Computed values

crystal, space group, theory, result
Y2H2SeS3, Pm, vdW-DF3-opt1, volume of the unit cell (Z = 1) 170.3 Å³
ZrAl2, P6/mmm, GGA-PBEsol, volume of the unit cell (Z = 1) 53.05 Å³
Ti2NiGa, P4/mmm, r²SCAN, volume of the conventional unit cell 57.72 Å³; number of atoms in the cell 4
Y3AsS2, No. 164, PET-OMat-S (machine-learned potential), volume of the conventional unit cell (Z = 1) 133.9 Å³
Tl3CO3F, No. 160, r2SCAN+rVV10, "cell volume V (hexagonal axes, 24 atoms) 417.8 Å³"
holmium sesquioxide, No. 12, r²SCAN, cell volume V (30 atoms) 402.3 Å³; volume per atom 13.41 Å³
Mn2Zr, No. 227, MACE-MPA-0 (machine-learned potential), unit cell volume 352.6 Å³; number of formula units Z 8; volume per atom 14.69 Å³
NaCl-type calcium monoselenide, -, vdW-DF-C09, volume of the conventional unit cell 202.6 Å³; number of atoms in the cell 8